First-principles data

At the r2SCAN+rVV10 level, C6H5IO (P212121) shows a conduction-band effective mass along a of 1.7 m_e, an electron effective mass along c of 15 m_e and an electron effective mass along [010] of 15 m_e.

According to r2SCAN meta-GGA, La2ZnGe3 (#25) has an interband imaginary permittivity ε″ at 0.5 eV of 59, an interband imaginary permittivity ε″ at 0.75 eV of 41, an interband imaginary permittivity ε″ at 1 eV of 42, an interband imaginary permittivity ε″ at 1.25 eV of 26, an interband imaginary permittivity ε″ at 1.5 eV of 20 and an interband imaginary permittivity ε″ at 2 eV of 17.

At the r2SCAN meta-GGA level, SrBe13 (#226) shows a plasma energy ħω_p of 2.9 eV, an RMS Fermi speed of 0.57 ×10⁶ m/s, a spin-summed Fermi-level DOS of 0.10 per eV per atom, an electron–phonon coupling constant λ of 0.18, an electron-phonon coupling parameter for transport of 0.19 and an energy below which phonons contribute 50% of the transport coupling constant λ_tr of 58 meV.

At the DFT (PBEsol) level, LiNbO3-type zinc metagermanate (#161) (remark: without LO-TO splitting) shows a highest optical phonon frequency at Γ of 714 1/cm.